Computed values

compound; space group; functional; remark; magnetic moment [μB per formula unit]
Cs₂Ce₃Br₈ (cesium cerium bromide); P-1; r²SCAN+U; -; 6.00
intermetallic TaFe₆In; P4/mmm; WC; another spin order may be lower; 11.65
Sn2(CN2)3; R-3c; DFT-r2SCAN; -; 0.00
Cd3In2O6; C2/m; DFT-r2SCAN; -; 0.00
Cs4K3PdP2; Cmcm; DFT-r2SCAN; -; 0.00
Ni5Au; P4/mmm; MS0; another spin order may be lower; 3.62
intermetallic Pu₂Ni₂Sn; P4/mbm; DFT-PBEsol; not the ground state; 10.22
ScBN₂; R-3m; DFT-r2SCAN; -; 0.00
Hf2SiAsTe2; P-4m2; DFT-r2SCAN; -; 0.00
intermetallic PrPdSn; P-62m; DFT-HSE06; other calculations of this phase find no net moment; 2.11
In₂SbS₂; P-3m1; r²SCAN+rVV10; -; 0.00
Th4C2Cl5; Immm; DFT-r2SCAN; -; 0.00
Pb₂Sc₁₄N₁₀S₃; P-6m2; DFT-r2SCAN; -; 0.00
CsBe₂F₅ (cesium beryllium fluoride); P4₁32; DFT-r2SCAN; -; 0.00
fluorite-type PtSn₂; Fm-3m; DFT-r2SCAN; -; 0.00
Cs3Zr2Cl9; R-3; r²SCAN+rVV10; the magnetic order is undecided; 1.00
Gd₃Ni₄Si₄ (gadolinium nickel silicide); Immm; PBE+U; another spin order may be lower; 21.73
lanthanum heptatantalate (LaTa₇O₁₉); P-6c2; DFT-r2SCAN; -; 0.00
NaCoS₂ (sodium cobalt sulfide); I-42d; DFT-r2SCAN; -; 0.00
CsCd4As3; P4/mmm; DFT-HSE06; -; 0.00
Ca₄AlZr₄Ge₇O₂₈; P1; DFT-r2SCAN; the magnetic order is undecided; 1.00
Ag₂Fe₂SeTe₃; C2; mBEEF; not the ground state; 8.07
CoNiCl₆ (cobalt nickel chloride); P-31m; vdW-DF-cx; another spin order may be lower; 1.00
intermetallic Mn₂Pt₅Co; P3m1; MVS; another spin order may be lower; 11.85